Calculated properties

HSEsol run on Cu2SnSeS2 (Cc) finished: calculated band gap Eg = 0.70 eV
DFT-PBEsol run on hexagonal Zn₄Pt₂GaSi (P-6m2, #187) finished: minimum optical phonon frequency ω_min at the Γ point (imaginary modes negative) = 46.62 1/cm, 300 K lattice-scattering resistivity in the basal plane = 9.305 μΩ cm, ρc (phonon-limited, 300 K) = 71.59 μΩ cm, total EPC strength λ = 0.306, 300 K electron mean free path = 14.69 nm
DFT-r2SCAN run on tetragonal YZrPd₂ (P4/mmm, #123) finished: ε″ (interband, 3 eV) = 5.0, ε″ (interband, 5 eV) = 11
DFT-r2SCAN run on TiV5W6 (Immm) finished: bare plasma frequency ωpl = 6.34 eV, root-mean-square Fermi velocity = 4.86 ×10⁵ m/s, product of electrical resistivity ρ and carrier mean free path λ = 6.63 ×10⁻¹⁶ Ω m², smallest principal plasma frequency = 5.80 eV, maximum plasma energy ħω_p = 7.26 eV, figure of merit ρλ along the optimal transport axis = 5.22 ×10⁻¹⁶ Ω m²
DFT-HSE06 run on monoclinic GaCr₃Se₅ (C2/m, #12) finished: calculated direct gap Eg^dir = 1.13 eV
DFT-r2SCAN run on cubic SrZn₅ (F-43m, #216) finished: minimum optical phonon frequency ω_min at the Γ point (imaginary modes negative) = 55.28 1/cm
DFT-r2SCAN run on trigonal SrCr₂As₂ (P-3m1, #164) finished: ΔHf = -0.68 eV/atom
DFT-HSE06 run on monoclinic Na₂ZnRh₂O₆ (C2/m, #12) finished: largest unsigned sphere-projected magnetic moment among rhodium sites = 0.57 μB